| crystal | symmetry | method | result |
|---|---|---|---|
| GaSiCN | P3m1 | HSE06 | cell volume 86.16 Å³; number of atoms in the cell 8 |
| NbSeBr | R3m | r²SCAN+D4 | volume of the unit cell (hexagonal axes) 204.2 Å³; number of formula units Z 3 |